Calculated properties

cubic RuAl(110)/monoclinic Lu2WO6(001) interface by r2SCAN+rVV10 with HSE06 band edges (remark: this method failed a lab check: a barrier's change between two metals on one substrate) -> electron injection barrier 1.32 eV, hole injection barrier 3.42 eV
rhombohedral PbSnTe2 (R3m, no. 160), mobile electrons by HSE06 + SOC -> peak relaxation-time-normalized power factor at 600 K 37 ×10¹⁰ W/(m K² s), peak relaxation-time-normalized power factor at 900 K 64 ×10¹⁰ W/(m K² s)
amorphous silicon aluminum oxide (Si0.85Al0.15O1.925) by HSE06 hybrid DFT (remark: a learned potential made the glass) -> calculated energy gap including band tails 6.168 eV
YSi3N5 (P212121), N on Si's site, site 4a at 0.03 0.66 0.84, in the growth that favours it most by r2SCAN with HSE06 band edges (remark: further charges may be stable) -> formation energy at the VBM for charge state +1 4.85 eV, formation energy at the VBM for charge state 0 7.11 eV, formation energy at the VBM for charge state -1 10.19 eV
cubic Cs2TlIrCl6 (Fm-3m, no. 225) by MACE-MPA-0 (machine-learned potential) -> polycrystalline longitudinal sound velocity 2.746 km/s, transverse elastic wave velocity in the polycrystal 1.423 km/s, Θ_D (elastic) 147.1 K
Mg4Ni3Sn8 (P-4m2) by r2SCAN meta-GGA -> DOS at the Fermi level 0.48 per eV per atom
BaCu3O4 (Cmmm), Sn substituting for Cu (site 2 of 2), 1 in 12 by r2SCAN meta-GGA (remark: doubtful) -> calculated max. energy gap near E_F 0.493 eV, calculated energy gap between occupied and unoccupied states 0.493 eV
orthorhombic ScMnB4 (Pbam, no. 55), double counting: fixed, bands: r2scan, kelvin: 600 by r2SCAN+DMFT at 600 K with a fixed double counting -> magnetic-ion character at the poorer band edge in DMFT, set to 0 if gapless or if a wide band determines the gap 0.00 %
rhombohedral Ni2CuAuZn4 (R-3m, no. 166) by r2SCAN meta-GGA -> Ni 3d electron count per atom (filled states) 9.1, DOS-weighted average of E − E_F over occupied Ni 3d states -1.57 eV, Cu 3d electron count per atom (filled states) 9.8, DOS-weighted average of E − E_F over occupied Cu 3d states -3.38 eV, Au 5d electron count per atom (filled states) 9.7, DOS-weighted average of E − E_F over occupied Au 5d states -5.59 eV
triclinic BaAl2(P2O7)2 (P-1, no. 2) by r2SCAN meta-GGA (remark: without LO-TO splitting) -> highest-frequency Γ mode without LO–TO splitting 1263 1/cm
MgGa2SiAs4 (Ama2) by SG4 -> calculated band gap 0.0 eV
rhombohedral lutetium chloride (R-3, no. 148) by r2SCAN+rVV10 -> monolayer thickness between outermost atomic centers 2.92 Å, single-layer strain on separation from the parent crystal 0.3 %, bulk interlayer spacing 5.91 Å, shortest interlayer contact 3.69 Å
trigonal SnW3Se5Te3 (P3m1, no. 156), keeping the VW3Se5Te3 lattice by HSE12 -> calculated band gap 0.0 eV
Rb2SiOS2 (C2/m) by r2SCAN+rVV10 -> electron DOS mass m_de 0.39 m_e, conduction-band effective DOS at 300 K 6.2e+18 cm⁻³, energy of the next conduction band above the lowest one 0.97 eV, valence-band hole effective mass 7.7 m_e, density-of-states mass m_d* for holes 11 m_e, valence band effective density of states N_v at 300 K 9.4e+20 cm⁻³
tetragonal Fr2SrF4 (I4/mmm, no. 139) by r2SCAN meta-GGA -> electron DOS mass m_de 0.41 m_e, conduction-band effective DOS at 300 K 6.6e+18 cm⁻³, energy of the next conduction band above the lowest one 1.47 eV, valence-band hole effective mass 9.9 m_e, density-of-states mass m_d* for holes 13 m_e, valence band effective density of states N_v at 300 K 1.1e+21 cm⁻³
Magnéli phase V5O9 (P-1) by r2SCAN+U -> Drude plasma energy ħΩ_p 0.46 eV, rms band velocity at the Fermi level 0.87 ×10⁵ m/s, ρ_0λ product 235 ×10⁻¹⁶ Ω m², ω_p,min 0.23 eV, largest intraband plasma frequency 0.65 eV, ρλ along the most favorable axis 132 ×10⁻¹⁶ Ω m²